Calculated properties

compound & symmetry & method & magnetic moment per formula unit [μB] \\
\hline
Ra2CdWO6 & Fm-3m, no. 225 & r2SCANh & 0.00 \\
CeNiSn & P63/mmc, no. 194 & r²SCAN & 0.00 \\